Calculated properties

We ran r2SCAN on Nb3MnGa2C2 (P3m1, trigonal) and found that its resistivity × MFP, worst axis is 40.8 ×10⁻¹⁶ Ω m² and its degree of spin polarization of the current is -14 %.
When Pt5Al3 (Pbam, orthorhombic) is calculated with r2SCAN, the resistivity × MFP, worst axis is 26.3 ×10⁻¹⁶ Ω m².
When MgTi5Co4 (P4/mmm, tetragonal) is calculated with r2SCAN, the resistivity × MFP, worst axis is 417 ×10⁻¹⁶ Ω m².
We ran r2SCAN on SrPd12P6 (R-3m, rhombohedral) and found that its resistivity × MFP, worst axis is 31.0 ×10⁻¹⁶ Ω m².